According to r2SCAN meta-GGA, intermetallic Mg5Cu (P4/mmm, No. 123) has a ρ × λ (worst axis) of 12.0 ×10⁻¹⁶ Ω m².
In the lab, MgTe (phase not stated) shows a band gap of 3.6 eV. At the HSE06 hybrid DFT level, MgTe (magnesium telluride) (I4/m, No. 87) shows a calculated band gap Eg of 3.3 eV.
According to r²SCAN+U, SrFeAlO4 (I-4) has a principal component of the electric field gradient at the aluminum site of 1.03 ×10²¹ V/m², an asymmetry parameter of the electric field gradient at Al of 0.00, a magnitude of CQ(Al) of 3.65 MHz, a highest pure quadrupole resonance frequency of aluminum of 1.10 MHz, a principal component of the electric field gradient at the oxygen site of 2.81 ×10²¹ V/m² and an asymmetry parameter of the electric field gradient at O of 0.27.
At the r2SCAN meta-GGA level, intermetallic Au8In2Sn (Immm, No. 71) shows a ΔEf of -0.1 eV/atom.
According to r²SCAN with HSE06 band edges, the O_S defect in sarabauite CaSb10O10S6 (Wyckoff position 8f (0.17, 0.07, 0.31), at the chemical potential limit most favorable to the defect) (remark: further charges may be stable; The perfect crystal gains by a distortion that a defect or a carrier set off in another calculation, so it is probably unstable at 0 K, and these numbers are for the undistorted form) has a formation energy in the +1 charge state with the Fermi level at the valence band maximum of -0.17 eV and a formation energy in the 0 charge state with the Fermi level at the valence band maximum of 0.12 eV.
At the r²SCAN, with independent particles level, BaCu8P4 (barium copper phosphide) (I4/m, No. 87) shows a film extinction coefficient at 193 nm of 1.61 and a n (film, λ = 193 nm) of 1.74.
At the r2SCAN meta-GGA level, ZrHfO3S (P21/c, No. 14) shows a magnetic moment per atom of 0.0 μB per atom.
At the MACE-MPA-0 (machine-learned potential) level, Ca2Cu3Sb (calcium copper antimonide) (R-3m, No. 166) (remark: doubtful: it relaxed to a cell whose proportions differ from the given one's by over 8%) shows a mean atomic volume of 20 Å³/atom.
According to r²SCAN+rVV10, Fe3PS6 (Cm, No. 8) has a density ρ of 3.09 g/cm^3, a ΔE vs. competing phases of 159 meV per atom and a cohesive energy Ec of 4.05 eV/atom.
According to r²SCAN+rVV10, CsPmCdTe3 (cesium promethium cadmium telluride) (Cmcm, No. 63) has a mean atomic volume of 38 Å³/atom.
At the r²SCAN+rVV10 level, C13H13ClO5 (C2) shows a 2p orbital population per C atom (occupied states) of 2.6, a normalized first moment of the occupied C 2p projected density of states about the VBM of -5.35 eV, a 1s orbital population per H atom (occupied states) of 0.6, a normalized first moment of the occupied H 1s projected density of states about the VBM of -5.72 eV, a 2p orbital population per O atom (occupied states) of 4.5 and a normalized first moment of the occupied O 2p projected density of states about the VBM of -4.57 eV.
At the rVV10 level, PdSn2TeS4Se (P1, No. 1) shows a B0 of 37 GPa.
According to DFT (PBEsol), ordered SrSi0.5Ge0.5H6 (R-3m, No. 166) ((0001)-plane biaxial strain: +1.2%) has an E_strained − E_unstrained of 0.654 meV per atom and a mean biaxial stress (tension positive) of 1.144 GPa.
According to r²SCAN with HSE06 band edges, the Te_Sc defect in ScTeO3F (Pnna, No. 52) (4d site at (0.07, 0.25, 0.25)) (remark: further charges may be stable) has a zero-phonon line (ZPL) for hole capture at q = -1 of 2.72 eV, a reorganisation energy λ for hole capture by a centre of charge -1 of 1.23 eV, a mean energy of the phonons coupled to hole capture by a centre of charge -1 of 51 meV, a lower-bound estimate of the Huang–Rhys parameter S for hole trapping in charge state -1 of 24.3, a classical NMP hole-capture barrier (initial charge state -1) of 0.45 eV and an Eem (radiative h⁺ capture, initial charge -1) of 1.49 eV.
According to r2SCAN meta-GGA, Li3LuAs2 (lithium lutetium arsenide) (P-3m1, No. 164) has an E_hull of 4 meV per atom, a cohesive energy Ec of 3.58 eV/atom and a density ρ of 5.70 g/cm^3.
At the r2SCAN meta-GGA level, intermetallic LaIr2In2 (I4/mmm, No. 139) shows a density ρ of 11.26 g/cm^3, a mean nearest-neighbour distance of 2.796 Å, a lattice parameter along the a axis of 4.549 Å, a length of lattice vector c of 10.73 Å and an average nearest-neighbor distance at the 5-coordinate In site of 2.649 Å.